Computed values

r2SCAN+U+rVV10 predicts that TiCsI3 in C2/c, monoclinic has a bulk modulus of 16 GPa.
GGA-PBEsol gives AlIn2NSb2 in P3m1, trigonal a bulk modulus of 55 GPa.
r²SCAN predicts that NiRhMo2 in P4/mmm, tetragonal has a bulk modulus of 270 GPa.
PET-MAD-S 1.6 (machine-learned potential) predicts that ordered RuSi0.5Ge0.5 in R-3m, rhombohedral ((2,2) superlattice) has a bulk modulus of 215 GPa.
r2SCAN+rVV10 gives KCdGeAs2 in P-1 a bulk modulus of 29 GPa.
r²SCAN gives TiOs2Si in Fm-3m, cubic a bulk modulus of 299 GPa.
r²SCAN predicts that ScBa2TeO6 in Fm-3m, cubic has a bulk modulus of 143 GPa.
r²SCAN predicts that YNi2B6 in Immm has a bulk modulus of 224 GPa.